Sc2ZrZn (P4mm, #99) / DFT-r2SCAN / Zn quadrupolar coupling constant CQ (absolute value) 4.99 MHz / max. NQR freq. (Zn) 1.50 MHz